Simulation summary

Task: estimate the r²SCAN result for Hf2Ni2Ir2ZnAl (P-4m2).
Answer: bulk modulus 198 GPa

Q: What does r²SCAN give for CuPd6Mg (P4/mmm)?
A: The bulk modulus is 160 GPa.

Task: estimate the r²SCAN result for LaOs4Sb12 (Im-3).
Answer: bulk modulus 110 GPa

Task: estimate the r²SCAN result for BaC2O4 (P-1).
Answer: bulk modulus 43 GPa

Q: What does r²SCAN give for In7Mg5La (Imm2)?
A: The bulk modulus is 47 GPa.

Q: What does r²SCAN give for Al2Ga3Ti3 (Pmmm)?
A: The bulk modulus is 118 GPa.

Q: What does r²SCAN give for RbNdP4O12 (C2/c)?
A: The bulk modulus is 32 GPa.

Task: estimate the r²SCAN result for IrFe4Cr (F-43m).
Answer: bulk modulus 177 GPa